Calculated properties

## TiMoVO6 (P42nm)
PBEsol+DMFT results
linear specific heat coefficient γ: 30.078 mJ/(mol K²)

## CuPr2O4(100) slab (I4/mmm), 5.9 Å slab
PBEsol+DMFT results
linear specific heat coefficient γ: 10.997 mJ/(mol K²)

## AlTi2C (R-3m), (11-20) plane strained biaxially by -0.5%
PBEsol+DMFT results
linear specific heat coefficient γ: 3.576 mJ/(mol K²)
experiment: unstrained AlTi2C (MAX phase, P63/mmc): Sommerfeld coefficient 4.6 mJ/(mol K²) (low-temperature heat capacity)

## Co2Pd2GaSb (P-6m2)
PBEsol+DMFT results
linear specific heat coefficient γ: 15.522 mJ/(mol K²)

## Al6Nb (C2/m)
PBEsol+DMFT results
linear specific heat coefficient γ: 8.015 mJ/(mol K²)

## SnAlV2Ta2 (C2/m)
PBEsol+DMFT results
linear specific heat coefficient γ: 12.288 mJ/(mol K²)

## PdSnTe3Se (P3m1), (0001) plane strained biaxially by +0.75%
PBEsol+DMFT results
linear specific heat coefficient γ: 5.574 mJ/(mol K²)

## Pt2NbSe4Te2 (Cm)
PBEsol+DMFT results
linear specific heat coefficient γ: 16.974 mJ/(mol K²)

## RhIr2Cr (Ama2)
PBEsol+DMFT results
linear specific heat coefficient γ: 13.768 mJ/(mol K²)

## RhPt3 (Pm-3m)
PBEsol+DMFT results
linear specific heat coefficient γ: 20.628 mJ/(mol K²)

## Cu2CoRu (P4/mmm)
PBEsol+DMFT results
linear specific heat coefficient γ: 42.56 mJ/(mol K²)

## Ni3S (C2/m), under 5 GPa
PBEsol+DMFT results
linear specific heat coefficient γ: 14.324 mJ/(mol K²)

## VHf2C (P63/mmc)
PBEsol+DMFT results
linear specific heat coefficient γ: 29.920 mJ/(mol K²)

## ZrTi5Ga2N2 (Amm2)
PBEsol+DMFT results
linear specific heat coefficient γ: 17.20 mJ/(mol K²)

## Nb3Pb (Cmcm)
PBEsol+DMFT results
linear specific heat coefficient γ: 7.524 mJ/(mol K²)

## Ni4Pd3Pt (I4/mmm), (001) plane strained biaxially by -3%
PBEsol+DMFT results
linear specific heat coefficient γ: 80.88 mJ/(mol K²)

## Ni6In2Sn4BiSb (P1)
PBEsol+DMFT results
linear specific heat coefficient γ: 17.71 mJ/(mol K²)

## TaNbW6 (P4/mmm), +3% biaxial strain in the (001) plane
PBEsol+DMFT results
remark: doubtful: the k-mesh, or the interpolation on it, may be too coarse
linear specific heat coefficient γ: 6.624 mJ/(mol K²)

## CuAg2NiO4 (P2/m), (001) plane strained biaxially by +1%
PBEsol+DMFT results
linear specific heat coefficient γ: 16.088 mJ/(mol K²)

## Ni2YSiAs (Fmm2)
PBEsol+DMFT results
linear specific heat coefficient γ: 5.660 mJ/(mol K²)

## L21 AlCu2Ti, (110) plane strained biaxially by -1%
PBEsol+DMFT results
linear specific heat coefficient γ: 4.500 mJ/(mol K²)

## VZrHfS6 (R3)
PBEsol+DMFT results
linear specific heat coefficient γ: 53.154 mJ/(mol K²)

## CdFe4Ta (F-43m)
PBEsol+DMFT results
linear specific heat coefficient γ: 58.296 mJ/(mol K²)

## VMoN (P3m1)
PBEsol+DMFT results
linear specific heat coefficient γ: 6.912 mJ/(mol K²)